We ran r2SCAN on trigonal Mg3BiSb (space group P3m1, #156) and found that its magnetic moment per atom is 0.00 μB/atom.
We ran r2SCAN on cubic CsLiTl2F6 (space group F-43m, #216) and found that its magnetic moment per atom is 0.00 μB/atom.
When cubic CuSn2 (space group Pa-3, #205) is calculated with r2SCAN, the magnetic moment per atom is 0.00 μB/atom.
We ran optB86b-vdW on tetragonal Cd5Te4I2 (space group P-4m2, #115) and found that its magnetic moment per atom is 0.00 μB/atom.
When trigonal Mg4HgO5 (space group P3m1, #156) is calculated with r2SCAN, the magnetic moment per atom is 0.00 μB/atom.
We ran r2SCAN+rVV10 on Mg(ClO2)2 (space group P-1) and found that its magnetic moment per atom is 0.00 μB/atom.
We ran PBEsol on tetragonal LiRe2Al4 (space group I4/mmm, #139) and found that its magnetic moment per atom is 0.00 μB/atom.
We ran PBE on ZrBe2H (space group P-6m2) and found that its magnetic moment per atom is 0.00 μB/atom.
We ran r2SCAN+rVV10 on CaNiOsSi2 (space group I-4m2) and found that its magnetic moment per atom is 0.00 μB/atom.
We ran r2SCAN0 on rhombohedral RbNbF6 (space group R-3, #148) and found that its magnetic moment per atom is 0.00 μB/atom.
We ran HSE06 on rhombohedral CsLi(BF4)2 (space group R-3, #148) and found that its magnetic moment per atom is 0.00 μB/atom.
When monoclinic Li2CuAsO4 (space group Pc, #7) is calculated with r2SCAN, the magnetic moment per atom is 0.00 μB/atom.
We ran r2SCAN+U on orthorhombic BaCoSi2O6 (space group Cmme, #67) (remark: the magnetic order is undecided) and found that its magnetic moment per atom is 0.00 μB/atom.
We ran PBEsol on trigonal Rh3TiTe6 (space group P-31c, #163) and found that its magnetic moment per atom is 0.00 μB/atom.
When LiPdBe (space group P4/nmm) is calculated with r2SCAN, the magnetic moment per atom is 0.00 μB/atom.
We ran r2SCAN on BiAuI2Br2 (space group C2/m) and found that its magnetic moment per atom is 0.00 μB/atom.